DFT results

Formula & Space group & Theory & Result \\
\hline
Mo2TiSiC4 & P3m1 & PBEsol & unit cell volume (Z = 1) 93.72 Å³ \\
RuNbTa2 & P4/mmm & LDA & cell volume (4 atoms) 64.15 Å³ \\
In8PtZr2 & P4/mmm & r²SCAN & unit cell volume (Z = 1) 244.9 Å³ \\
CaZnSn & P63mc & r²SCAN & cell volume (Z = 2) 141.6 Å³ \\
Na2Al2OSe3 & C2 & PBEsol & volume of the unit cell 348.3 Å³; number of atoms in the cell 16 \\
C2H4N2O2 & P21/c & CHGNet 0.3.0+D3(BJ) (machine-learned potential) & unit cell volume (Z = 2) 182.6 Å³; volume per atom 9.129 Å³ \\
SrMoO4 & I41/amd & r2SCAN+rVV10 & unit-cell volume 396.4 Å³; number of atoms in the cell 24 \\
AgFr4Br3 & Cmmm & r²SCAN & volume of the unit cell 849.2 Å³; number of formula units Z 2; volume per atom 53.08 Å³ \\